## Rb₃I₂ (space group R3̄m)
optB86b-vdW results
depth of the highest occupied state below the vacuum level in an isolated layer: 2.67 eV
vacuum-level shift from one side of a freestanding layer to the other: 0.00 eV
theoretical band gap increase from bulk to freestanding monolayer: 0.00 eV
isolated-layer net areal moment density m/A: 0 μB per nm²
exfoliation energy (E_exf): 20.8 meV/Å²

## Rb₃Cl₂ (space group R3̄m)
optB86b-vdW results
depth of the highest occupied state below the vacuum level in an isolated layer: 2.75 eV
vacuum-level shift from one side of a freestanding layer to the other: 0.00 eV
theoretical band gap increase from bulk to freestanding monolayer: 0.00 eV
isolated-layer net areal moment density m/A: 0 μB per nm²
exfoliation energy (E_exf): 22.5 meV/Å²

## TlBa₄N₂ (space group R3̄m)
rev-vdW-DF2 results
depth of the highest occupied state below the vacuum level in an isolated layer: 2.99 eV
vacuum-level shift from one side of a freestanding layer to the other: 0.00 eV
theoretical band gap increase from bulk to freestanding monolayer: 0.00 eV
isolated-layer net areal moment density m/A: 0 μB per nm²
exfoliation energy (E_exf): 36.6 meV/Å²